Calculated properties

I41md NbP(001) on P-3m1 Cs2PtC2(11-20) by r²SCAN+rVV10 => interface dipole 2.47 eV